Calculated properties

Crystal	Space group	Case	Theory	Remark	Calculated electronic band gap [eV]	experiment
Cs2InSb	#11	uniaxial [010] strain of +1%	HSE	-	0.78	-
CuCl2	#61	-	HSE	-	2.59	-
LiHoMgWN4	Pna21	-	HSE	4f levels left out	3.92	-
LaSb1−xPx (x = 0.511)	#225	configurationally random alloy	HSE	-	0.00	-
Sr3PuO6	R-3	-	HSE	-	2.80	-
Hf3S4Se2	#157	-	HSE06+D3	-	1.62	-
GeTe	#186	without spin polarization	r2SCAN+rVV10	-	0.00	GeTe (R3m): optical gap 0.5 eV
Fe3Pt	#225	-	r²SCAN	-	0.00	-
InB3As4	#160	at 10 GPa	GGA-PBEsol	-	0.00	-
RuIrGa2	P4/mmm	-	r2SCAN+rVV10	-	0.00	-
AgAlTeS	#9	-	HSE	-	2.41	-
IrPtNiAl3	#99	-	PBEsol+DMFT	-	0.00	-
SrIn2PbCl6	#146	-	WC	-	3.15	-
Ag2MnGeS4	#121	-	HSE	-	1.94	-
Zn6Se5O	#157	-	HSE	-	1.72	-
La3AsTe2	#71	-	HSE	-	0.00	-
TiTa2NiSi4	#25	-	DFT-LDA	-	0.00	-
NaAlSe2	#164	-	GGA-PBEsol	-	1.82	-
GaBiO4	#65	sheared by +2.25% between the [100] and [001] axes	HISS	-	2.41	-
Fr3Sb2Cl9	#164	-	HSE	-	2.95	-
Bi2Ta6O19	#193	-	r²SCAN	-	0.00	-
NaVF4	#14	-	HSE	-	3.44	-
Mg30NiFeO32	#123	-	HSE	-	3.63	-
Li2SrSnSe4	#121	-	BLYP	-	1.71	-